Computed values

crystal, space group, theory, result
BiScO3, P4mm, PBE, unit cell volume 74.72 Å³; number of formula units Z 1; volume per atom 14.94 Å³
fcc Ag, -, BLYP, volume of the unit cell 77.53 Å³; number of atoms in the cell 4
VGa2, P6/mmm, PBEsol, cell volume 42.33 Å³; number of atoms in the cell 3
Mn3Rh, P-4m2, r²SCAN, conventional cell volume 56.77 Å³; number of formula units Z 1
Bi2VTe5, Pm, r2SCAN+rVV10, cell volume (80 atoms) 2547 Å³
AlBN2, C2/m, rev-vdW-DF2, volume of the unit cell (16 atoms) 174.4 Å³; volume per atom 10.90 Å³
LiSr(CO3)F, P-6, r2SCAN+rVV10, volume of the unit cell (Z = 1) 80.92 Å³
Mg2CdZnO4, Pmm2, MACE-MPA-0 (machine-learned potential), cell volume 86.80 Å³; number of formula units Z 1
SrLaAg2Si2, P-3m1, PBEsol, conventional cell volume 141.1 Å³; number of formula units Z 1
TbB4, P4/mbm, LDA, conventional cell volume (Z = 4) 195.0 Å³
Pd4S, P-421c, r²SCAN, volume of the conventional unit cell 149.4 Å³; number of formula units Z 2
Y2CI2, P-3m1, rev-vdW-DF2, volume of the unit cell 133.4 Å³; number of formula units Z 1
Sb2TeSe2, R-3m, r2SCAN+rVV10, conventional cell volume (hexagonal axes) 435.5 Å³; number of atoms in the cell 15; volume per atom 29.03 Å³
SrZn2F6, C2/m, SevenNet-l3i5+D3(BJ) (machine-learned potential), unit cell volume 271.2 Å³; number of formula units Z 2
ordered In0.5Ga0.5N, I-42d, HSE06, unit cell volume 212.2 Å³; number of atoms in the cell 16
Al2O2ClF, P21, r2SCAN+rVV10, unit cell volume (12 atoms) 210.8 Å³; volume per atom 17.57 Å³
Ni2HfO4, Pnma, r2SCAN+U, conventional cell volume 280.8 Å³; number of formula units Z 4
TiOsCu, P63/mmc, r²SCAN, cell volume V (6 atoms) 81.42 Å³
LiVMo2O8, C2/c, PBE+U, unit cell volume 538.6 Å³; number of formula units Z 4
KNaHgI4, P21/m, r2SCAN+rVV10, unit cell volume (14 atoms) 549.9 Å³
Ta2MoRh, Fm-3m, r²SCAN, unit-cell volume 259.2 Å³; number of formula units Z 4
RbAg2YCl6, R-3, r2SCAN+SOC, "volume of the conventional unit cell (hexagonal axes, Z = 3) 948.9 Å³"
Ti2CoCu, P21/m, LDA, conventional cell volume 103.9 Å³; number of atoms in the cell 8
Ti3GeO8, C222, HSE06, cell volume 266.8 Å³; number of atoms in the cell 24